Calculated properties

According to DFT-PBEsol, YAgAl in P-6m2 has a resistivity times mean free path, ρλ (in the basal plane) of 20.47 10⁻¹⁶ Ω m², a resistivity times mean free path, ρλ (along c) of 16.44 10⁻¹⁶ Ω m², a Poisson's ratio (Hill average) of 0.270, a longitudinal speed of sound in a polycrystal of 4.871 km/s, a transverse speed of sound in a polycrystal of 2.735 km/s and an elastic Debye temperature of 328.8 K.

At the DFT-PBEsol level, rock-salt LaO in Fm-3m (+3% biaxial strain in the (001) plane) shows a resistivity times mean free path, ρλ (in the basal plane) of 9.067 10⁻¹⁶ Ω m², a resistivity times mean free path, ρλ (along c) of 8.427 10⁻¹⁶ Ω m², an energy relative to the unstrained cell of 25.45 meV/atom and a mean in-plane stress, positive in tension of 7.664 GPa.

At the DFT-r2SCAN level, TiPt$_2$ in I4/mmm shows a resistivity times mean free path, ρλ (in the basal plane) of 10.16 10⁻¹⁶ Ω m² and a resistivity times mean free path, ρλ (along c) of 18.46 10⁻¹⁶ Ω m².

At the DFT-PBEsol level, Ba2Zn2SiSn in P-6m2 shows a resistivity times mean free path, ρλ (in the basal plane) of 36.08 10⁻¹⁶ Ω m², a resistivity times mean free path, ρλ (along c) of 116.4 10⁻¹⁶ Ω m², a Poisson's ratio (Hill average) of 0.240, a longitudinal speed of sound in a polycrystal of 3.882 km/s, a transverse speed of sound in a polycrystal of 2.270 km/s and an elastic Debye temperature of 246.1 K.

At the DFT-PBEsol level, LaPt$_4$Pd in P-6m2 shows a resistivity times mean free path, ρλ (in the basal plane) of 15.14 10⁻¹⁶ Ω m², a resistivity times mean free path, ρλ (along c) of 8.207 10⁻¹⁶ Ω m², a Poisson's ratio (Hill average) of 0.318, a longitudinal speed of sound in a polycrystal of 4.399 km/s, a transverse speed of sound in a polycrystal of 2.272 km/s and an elastic Debye temperature of 288.0 K.